r²SCAN+rVV10 predicts that calcite CaCO3 [R-3c] has a unit-cell volume (hexagonal axes) of 363.0 Å³ and a number of formula units Z of 6.